First-principles data

r²SCAN predicts that Hf<sub>3</sub>Fe<sub>4</sub>Al in P4/mmm, No. 123 has a V/N of 15.0 Å^3/atom.

r²SCAN+D3(BJ) predicts that ordered Al<sub>0.5</sub>Ga<sub>0.5</sub>Te in Cm, No. 8 (-3% biaxial strain in the (001) plane) (remark: doubtful) has an average electron effective mass of 0.28 m₀.

r²SCAN+U predicts that TlMgUBr<sub>6</sub> in P-31c, No. 163 has a spacing between the uppermost valence band and the next one of like spin of 0.00 eV and an energy separation between the spin-up and spin-down valence-band maxima of 1.78 eV.

r²SCAN+DMFT at 600 K with a fixed double counting predicts that Nd<sub>5</sub>CoTe<sub>2</sub> in I4/mcm, No. 140 (double counting: fixed, bands: r2scan, kelvin: 600) (remark: with mostly assumed scattering) has an electronic thermal conductivity κ<sub>e</sub> in the paramagnetic state at 600 K from DMFT of 9.8 W/(m K).